Computed values

## 2H-GaAs
CHGNet 0.3.0 (machine-learned potential) results
volume of the unit cell (4 atoms): 96.26 Å³

## CdSn3Se4 [R-3m]
r2SCAN results
volume of the unit cell (hexagonal axes): 629.9 Å³
number of atoms in the cell: 24
volume per atom: 26.24 Å³

## cubic Pr3Ni6Si2 (praseodymium nickel silicide) [Im-3m]
PBE results
volume of the unit cell (Z = 4): 722.5 Å³

## trigonal Re2Sn2S7Se [P3m1]
r2SCAN+rVV10 results
volume of the unit cell: 259.1 Å³
number of formula units Z: 1